Simulation summary

Calculations on Zn$_{17}$MgY [R3m, #160] with DFT (r2SCAN) yield an imaginary part of the interband dielectric function at 3 eV of 16 and an imaginary part of the interband dielectric function at 5 eV of 3.6. With hybrid DFT (HSE06), we obtain for HgAg$_{2}$SiSe$_{2}$S$_{2}$ [P1, #1] a theoretical band gap of 1.9 eV. Calculations on hexagonal GaNaCs$_{2}$F$_{6}$ (for T = 300 K) with DFT (r2SCAN) yield a third-order anharmonic force in classically sampled thermal configurations as a percent of the harmonic force of 25, a percent of heat-carrying phonon scattering due to four-phonon processes of 13 and a percent of lattice heat conduction due to interband phonon tunneling of 17. Calculations on the (001) surface of Cr2Ge3O12 [I-4] with r²SCAN+rVV10 yield a depth of the conduction band minimum below the vacuum level in semilocal DFT of 6.29 eV and a surface ionisation energy I at the semilocal level of 9.27 eV. Calculations on Be$_{4}$SrO$_{5}$ [C2, #5] with DFT (r2SCAN) yield a heat of formation of -3.0 eV per atom. Calculations on D019 Ti3In [P63/mmc] (+0.5% biaxial strain in the (0001) plane) with SOGGA11 yield a theoretical band gap of 0.0 eV. With r²SCAN and r²SCAN+rVV10, we obtain for AgLaCaTe$_{3}$ [P2$_{1}$/m, #11] a high-frequency dielectric constant of 8.35, an ionic dielectric constant of 6.86, an optical refractive index of 2.89, a Δn of 0.251, a R (below E$_{g}$) of 0.236 and an electronic polarizability α$_{e}$ of 31.7 Å³ per formula unit. With r²SCAN+U+rVV10, we obtain for TiZrI$_{6}$ [C2/m, #12] a ⟨μ$_{spin}$(Ti)⟩ including induced moments of 2 μB. With r²SCAN+rVV10, we obtain for a neutral S-site vacancy (VS) (site 3 of 3) in W$_{3}$NbS$_{3}$Se$_{5}$ [Pm, #6] (periodic cell with 24 atoms) an average displacement of first-nearest-neighbor atoms away from the defect site of -0.031 Å and a largest displacement magnitude among host-lattice atoms of 0.056 Å. With r²SCAN + spin-orbit coupling, we obtain for holes in MgBa$_{2}$B$_{6}$O$_{12}$ [R$\bar{3}$, #148] a Seebeck coefficient (1e+18 cm⁻³ doping, 600 K) of 775 μV K⁻¹, a Seebeck coefficient (1e+19 cm⁻³ doping, 600 K) of 577 μV K⁻¹, a Seebeck coefficient (1e+20 cm⁻³ doping, 600 K) of 378 μV K⁻¹ and a Seebeck coefficient (1e+21 cm⁻³ doping, 600 K) of 177 μV K⁻¹. With PET-OMat-S (machine-learned potential), we obtain for Pt$_{3}$Y$_{2}$Si [R$\bar{3}$m, #166] a G$_{H}$ of 65.34 GPa, a Young's modulus (Voigt–Reuss–Hill average) of 170.4 GPa, a c$_{11}$ of 259.8 GPa, a c$_{12}$ of 89.04 GPa, a c$_{13}$ of 85.53 GPa and a c$_{33}$ of 265.7 GPa. Calculations on NpK$_{2}$Cs$_{3}$O$_{6}$ [C2/m, #12] with r²SCAN + spin-orbit coupling yield a SOC-induced valence-band spin splitting of 0.00 meV, a linear spin-splitting coefficient for holes of 0.00 eV Å, a spin-orbit-induced spin splitting in the conduction band of 0.00 meV and a CB spin-splitting coefficient α of 0.00 eV Å.